| compound | space group | method | remark | result |
|---|---|---|---|---|
| BaCuGa | P2_13 | DFT (r2SCAN) | - | unit cell volume 307.8 Å³; number of formula units Z 4; volume per atom 25.65 Å³ |
| ReB3O8 | Amm2 | DFT (r2SCAN) | - | cell volume (24 atoms) 296.6 Å³ |
| Sr2Pb2CuFeO6 | Pnc2 | hybrid DFT (HSE06) | - | volume of the unit cell (24 atoms) 373.7 Å³ |
| Sc2Zr3Pt3 | Cmcm | DFT (r2SCAN) | - | conventional cell volume (Z = 4) 631.0 Å³ |
| Ta3Ni4 | R-3 | DFT (PBE) | - | cell volume (hexagonal axes) 589.4 Å³; number of atoms in the cell 42 |
| Hg6SeTe5 | Pmm2 | DFT (r2SCAN) | - | unit cell volume (Z = 1) 413.6 Å³ |
| HfZr4TiN6 | P4mm | DFT (PBEsol) | - | conventional cell volume (12 atoms) 136.6 Å³ |
| Ag2I3 | R-3c | PET-OMAD-S (machine-learned potential) | - | conventional cell volume (hexagonal axes, Z = 6) 907.2 Å³; volume per atom 30.24 Å³ |
| 3R-CaSi2 | - | rev-vdW-DF2 | - | cell volume V (hexagonal axes, 9 atoms) 199.5 Å³ |
| GdCoSi3 | Fmm2 | hybrid DFT (HSE06) | - | unit cell volume 310.0 Å³; number of atoms in the cell 20 |
| Ca4Pd3PtZn2 | C2 | SG4 | - | unit-cell volume (Z = 2) 415.1 Å³; volume per atom 20.76 Å³ |
| ZnHg3Se4 | I-42m | DFT (PBEsol) | - | volume of the conventional unit cell (16 atoms) 432.5 Å³; volume per atom 27.03 Å³ |
| Ta2MoPd | Fm-3m | PET-OMat-S (machine-learned potential) | - | cell volume V 268.9 Å³; number of atoms in the cell 16 |
| InGaSeTe | R3m | PBEsol+D3(BJ) | - | volume of the conventional unit cell (hexagonal axes) 327.9 Å³; number of formula units Z 3 |
| Cs2PtC2 | P-3m1 | DFT (r2SCAN) | - | conventional cell volume (Z = 1) 146.8 Å³ |
| UCuC2 | P4/nmm | DFT (PBEsol) | - | unit cell volume 89.02 Å³; number of formula units Z 2; volume per atom 11.13 Å³ |
| Ba4Li3AgCu4As8 | I-42m | hybrid DFT (HSE06) | - | unit cell volume (Z = 2) 842.9 Å³ |
| CsRbCdZn2O4 | Cm | DFT (PBEsol) | - | cell volume V 296.9 Å³; number of formula units Z 2 |
| Y2Ir3Si | R-3m | r²SCAN+rVV10 | - | volume of the conventional unit cell (hexagonal axes) 309.2 Å³; number of formula units Z 3 |
| MgRhSi | Pnma | DFT (r2SCAN) | - | unit cell volume 183.7 Å³; number of atoms in the cell 12; volume per atom 15.31 Å³ |
| C13H18BrNO2 | P2_1 | r²SCAN+rVV10 | - | conventional cell volume 646.1 Å³; number of formula units Z 2 |
| Ta2Cr | Cmcm | DFT (r2SCAN) | - | volume of the unit cell (12 atoms) 190.1 Å³; volume per atom 15.84 Å³ |
| SrSnF6 | Fm-3m | hybrid DFT (HSE06) | - | unit cell volume (Z = 4) 677.1 Å³ |
| NiCu5 | P2/m | hybrid DFT (HSE06) | - | volume of the unit cell (6 atoms) 69.94 Å³ |
| Lu3Os | Pnma | DFT (r2SCAN) | - | conventional cell volume 389.4 Å³; number of formula units Z 4 |
| Cu7O8 | P-1 | r²SCAN+rVV10 | - | cell volume V (Z = 1) 159.1 Å³ |
| Ta5Cd2C3 | R-3m | PET-OMAD-S (machine-learned potential) | - | unit cell volume (hexagonal axes, Z = 3) 430.4 Å³ |
| KHS | P2_1/m | DFT-LDA | doubtful: it relaxed to a cell whose proportions differ from the given one's by over 8% | unit cell volume (Z = 2) 123.4 Å³ |
| Mg2RuO4 | P4122 | DFT (r2SCAN) | - | cell volume 303.0 Å³; number of formula units Z 4; volume per atom 10.82 Å³ |
| Sc2SnSb | R-3m | r²SCAN+rVV10 | - | unit-cell volume (hexagonal axes) 301.8 Å³; number of atoms in the cell 12 |
| InAgO | F-43m | DFT (PBE) | - | unit-cell volume (Z = 4) 207.6 Å³ |
| Co2ZnGe | Fm-3m | MACE-MPA-0 (machine-learned potential) | - | unit cell volume (16 atoms) 189.9 Å³ |